Computed values

| Compound | System | Method | Remark | PL peak position for radiative hole capture by the 0 charge state [eV] |
|---|---|---|---|---|
| 4H-silicon carbide | potassium in an interstitial position | r2SCAN with HSE06 band edges | further charges may be stable | 1.53 |